At the PBEsol level, ordered Ge0.5Si0.5O2 (C2, #5) shows a unit cell volume (24 atoms) of 380.1 Å³. According to WC, gray antimony (Sb) has a volume of the unit cell (hexagonal axes, 6 atoms) of 178.8 Å³. At the r²SCAN level, Fe2BeAl3 (Fd-3m, #227) shows a cell volume (Z = 16) of 1203 Å³ and a volume per atom of 12.53 Å³. At the PBEsol level, Mn2B (I4/mcm, #140) shows a cell volume (12 atoms) of 102.0 Å³. At the CHGNet 0.3.0 (machine-learned potential) level, ordered GaP0.2As0.8 (R3m, #160) shows a unit cell volume (hexagonal axes, 30 atoms) of 689.7 Å³. According to r²SCAN, Ti5Sn4 (P63/mcm) has a unit cell volume of 342.7 Å³ and a number of formula units Z of 2. According to r²SCAN, KYbSe2 (P63/mmc, #194) has a volume of the unit cell of 224.2 Å³ and a number of atoms in the cell of 8. At the LDA level, YCu2InO4 (C2/m, #12) shows a cell volume (Z = 2) of 225.9 Å³. At the r²SCAN level, Sn4Si (P-3) shows a volume of the conventional unit cell of 2236 Å³ and a number of formula units Z of 14. At the HSE06 level, ordered MgSe0.5Te0.5 (P4/mmm, #123) shows a unit cell volume (4 atoms) of 93.47 Å³ and a volume per atom of 23.37 Å³. At the HSE06 level, NaFeO2 (P3121, #152) shows a unit cell volume (12 atoms) of 161.0 Å³. At the r²SCAN level, ordered CoGa0.5Al0.5 (Fm-3m, #225) shows a volume of the conventional unit cell of 184.3 Å³ and a number of atoms in the cell of 16. At the r2SCAN+rVV10 level, AgMn2AlTe4 (P-4m2) shows a unit cell volume (Z = 1) of 228.0 Å³. At the BLYP+D3(BJ) level, KNaLiLaI6 (R3, #146) shows a volume of the unit cell (hexagonal axes) of 1140 Å³, a number of formula units Z of 3 and a volume per atom of 38.00 Å³. According to PET-OMat-S (machine-learned potential), ScGaO3 (C2/m, #12) has a volume of the unit cell (Z = 4) of 243.7 Å³ and a volume per atom of 12.19 Å³. According to PBE, ordered Ga0.5Al0.5P (R3m, #160) has a volume of the unit cell (hexagonal axes, 12 atoms) of 250.6 Å³ and a volume per atom of 20.89 Å³. At the r2SCAN+rVV10 level, Rb2NaTlBr6 (P21/c, #14) shows a unit-cell volume (Z = 2) of 662.0 Å³. According to optPBE-vdW, W3Mo4 (I4/mmm, #139) has a volume of the unit cell (Z = 2) of 224.9 Å³ and a volume per atom of 16.07 Å³. At the PBE level, CsTlI4 (P6222, #180) shows a unit cell volume (18 atoms) of 1361 Å³ and a volume per atom of 75.60 Å³. According to PBEsol, ordered In0.5Al0.5Si (P4/mmm, #123) has a cell volume of 72.82 Å³ and a number of atoms in the cell of 4. At the r²SCAN level, ZrSnF6 (Fm-3m, #225) shows a cell volume V (Z = 4) of 688.0 Å³. At the LDA level, MgLa2 (I4/mmm, #139) shows a unit cell volume of 180.2 Å³ and a number of atoms in the cell of 6. According to r²SCAN, ordered CdS0.25Se0.75 (C2/m, #12) has a volume of the unit cell of 356.8 Å³ and a number of atoms in the cell of 16. According to r2SCAN+D4, Sr3Cu2Sc2O5S2 (I4/mmm, #139) has a unit cell volume of 425.0 Å³, a number of atoms in the cell of 28 and a volume per atom of 15.18 Å³. At the PBEsol level, LaSO (I4/mmm, #139) shows a unit cell volume of 238.3 Å³, a number of formula units Z of 4 and a volume per atom of 19.86 Å³. According to r²SCAN, NbZnGaAl (Pmmm, #47) has a conventional cell volume (4 atoms) of 60.96 Å³ and a volume per atom of 15.24 Å³. According to r²SCAN, YMgAlGeO6 (C2/c, #15) has a volume of the conventional unit cell of 1768 Å³ and a number of atoms in the cell of 160. At the r²SCAN level, In3Ga4SbAs6 (Cm, #8) shows a cell volume V (Z = 2) of 725.9 Å³. According to PET-OMat-S+D3(BJ) (machine-learned potential), ScAlN2 (Cm, #8) has a cell volume of 235.5 Å³ and a number of formula units Z of 6. At the PBEsol level, Zr2TiPd2Ni2As4 (Pm, #6) shows a unit-cell volume (11 atoms) of 178.5 Å³. At the LDA level, Ba2Fe2Rh2BiAs3 (C2, #5) shows a unit cell volume (20 atoms) of 415.2 Å³. At the PBEsol level, In2PSb (R3m, #160) shows a volume of the unit cell (hexagonal axes) of 357.0 Å³, a number of formula units Z of 3 and a volume per atom of 29.75 Å³.